| compound | symmetry | theory | result |
|---|---|---|---|
| Fe2Al intermetallic | I4/mmm | PBEsol | unit cell volume 69.62 Å³; number of atoms in the cell 6 |
| Heusler Ru2MnGa | - | revTPSS | unit cell volume (Z = 4) 207.4 Å³; volume per atom 12.96 Å³ |